With r2SCAN+rVV10 and r2SCAN, we obtain for Y4Te2SeS4 in C2/m a strongest IR peak position of 254 cm⁻¹, an intensity of the strongest infrared line of 1652 km/mol, a sum of infrared (IR) band intensities of 4882 km/mol and a highest longitudinal-optic (LO) polar mode frequency of 325 cm⁻¹.